Calculated properties

According to r²SCAN+rVV10, SnTl2S3 in C2/m has a calculated E_g of 0.78 eV. In the lab, it shows a band gap of 1.44 eV (monoclinic).